Simulation summary

Formula; Space group; Functional; Remark; Result
In2AlGaN3As; Cm; PBEsol; -; "conventional cell volume 250.5 Å³; number of atoms in the cell 16"
TcGa2Al; #136; r2SCAN; -; "cell volume 290.6 Å³; number of atoms in the cell 16; volume per atom 18.16 Å³"
ScTiV2B6; Amm2; r2SCAN; -; "unit-cell volume 182.0 Å³; number of formula units Z 2"
PbCl2-type BaF2; -; PBEsol; -; "conventional cell volume (Z = 4) 211.6 Å³; volume per atom 17.64 Å³"
Ba3CaSn2O8; #164; r2SCAN; -; "volume of the unit cell 248.8 Å³; number of formula units Z 1"
MgZn2Te3; #156; PBEsol; -; unit cell volume (6 atoms) 177.8 Å³
Au2Ge3; #194; rVV10; -; "unit cell volume 211.0 Å³; number of atoms in the cell 10"
Na5Fe3O8; #35; r2SCAN+U; -; conventional cell volume (32 atoms) 340.8 Å³
CaPbEu2Se4; #47; r2SCAN; -; cell volume (8 atoms) 228.2 Å³
TmAu2; #139; vdW-DF-cx; -; volume of the conventional unit cell (Z = 2) 117.7 Å³
Ti2CrMo3; #166; PBEsol; -; "unit cell volume (hexagonal axes) 280.3 Å³; number of formula units Z 3"
AgBiNH; R3m; rev-vdW-DF2; -; cell volume V (hexagonal axes, 12 atoms) 190.7 Å³
Ba2Ag2HfS5; #12; HSE06; -; unit cell volume (Z = 2) 483.1 Å³
thiospinel NiRh2S4; -; PBEsol; -; "unit cell volume 878.8 Å³; number of atoms in the cell 56"
KTl2RuBr8; P2/m; r2SCAN+rVV10; -; unit cell volume (Z = 1) 367.2 Å³
Ba6GeO2; #12; r2SCAN+rVV10; -; "volume of the conventional unit cell 681.5 Å³; number of atoms in the cell 18"
wurtzite HgTe; -; PBEsol; doubtful; "conventional cell volume (4 atoms) 138.6 Å³; volume per atom 34.64 Å³"
LuInO3; #36; rev-vdW-DF2; -; unit-cell volume (20 atoms) 270.5 Å³
BeCl2; P-43n; r2SCAN0; -; unit cell volume (72 atoms) 1876 Å³
KGe3P3; #12; r2SCAN+rVV10; -; "unit cell volume 658.0 Å³; number of atoms in the cell 28"
Mo2RuNi; Cmmm; MACE-MPA-0 (machine-learned potential); -; "unit cell volume (Z = 2) 112.3 Å³; volume per atom 14.04 Å³"
Rh4Sn3Pb5; #215; LAK; -; volume of the unit cell (12 atoms) 298.4 Å³
Li2Se2; #194; r2SCAN; -; cell volume V (8 atoms) 156.4 Å³
Cs5HI4; #83; r2SCAN+rVV10; -; "unit cell volume 439.2 Å³; number of atoms in the cell 10"